In the lab, Sn (phase not stated) shows a density of 7.3 g/cm³ (293 K, higher of two allotrope values) and a cohesive energy of 301 kJ/mol (atomization enthalpy at 0 K). r2SCAN meta-GGA gives Sn (space group Pmma) (no spin) a theoretical density of 5.03 g/cm3, a crystal binding energy relative to isolated atoms of 3.13 eV/atom and a DOS at E_F of 0.01 per eV per atom.

r2SCAN meta-GGA predicts that FePd2Be3 (space group P4/mmm) has a theoretical density of 7.68 g/cm3, a crystal binding energy relative to isolated atoms of 4.42 eV/atom and a DOS at E_F of 0.316 per eV per atom.

In experiments on PbSnF4 (P4/nmm), the density is 6.57 g/cm³ (tetragonal, X-ray density). r2SCAN+rVV10 gives alpha-lead tetrafluorostannate a theoretical density of 7.12 g/cm3, a formation energy with respect to competing phases of -6 meV per atom and a crystal binding energy relative to isolated atoms of 4.21 eV/atom.

In experiments on K2SnBr6 (phase not stated), the density is 3.783 g/cm³. DFT (PBEsol) gives K2SnBr6 (potassium hexabromostannate(IV)) (space group P1, no. 1) a theoretical density of 3.32 g/cm3.

Experimentally, MnBr2 (P-3m1) has a density of 4.39 g/cm³ (hexagonal). r2SCAN+U predicts that MnBr2 (manganese dibromide) (space group P-3m1, no. 164) has a theoretical density of 4.17 g/cm3.

In experiments on CuAlO2 (R-3m), the density is 5.104 g/cm³ (rhombohedral, X-ray). r2SCAN+rVV10 gives delafossite copper(I) aluminate (space group R-3m, no. 166) a theoretical density of 5.18 g/cm3, a formation energy with respect to competing phases of -23 meV per atom and a crystal binding energy relative to isolated atoms of 5.72 eV/atom.

r2SCAN+rVV10 predicts that GdMgNi3Pt (space group R3m) has a theoretical density of 10.25 g/cm3, a formation energy with respect to competing phases of 5 meV per atom, a crystal binding energy relative to isolated atoms of 5.02 eV/atom and a DOS at E_F of 0.51 per eV per atom.

r2SCAN meta-GGA predicts that Na2Hf2Sb2O (space group I4/mmm, no. 139) has a theoretical density of 6.95 g/cm3, a crystal binding energy relative to isolated atoms of 4.51 eV/atom and a DOS at E_F of 0.42 per eV per atom.

r2SCAN meta-GGA gives Li2Ca3PdPb3 (space group P-6m2, no. 187) a theoretical density of 6.40 g/cm3, a formation energy with respect to competing phases of 14 meV per atom, a crystal binding energy relative to isolated atoms of 3.06 eV/atom and a DOS at E_F of 0.29 per eV per atom.

r2SCAN meta-GGA gives LiPd (space group P-6m2, no. 187) a theoretical density of 6.86 g/cm3, a formation energy with respect to competing phases of -50 meV per atom, a crystal binding energy relative to isolated atoms of 3.25 eV/atom and a DOS at E_F of 0.27 per eV per atom.

r2SCAN meta-GGA predicts that Hf2V3Os (space group R-3m, no. 166) has a theoretical density of 12.00 g/cm3, a formation energy with respect to competing phases of -68 meV per atom, a crystal binding energy relative to isolated atoms of 6.20 eV/atom and a DOS at E_F of 0.76 per eV per atom.

DFT (PBEsol) predicts that BaPdH2 (space group I4/mcm, no. 140) has a theoretical density of 6.73 g/cm3 and a DOS at E_F of 0.12 per eV per atom.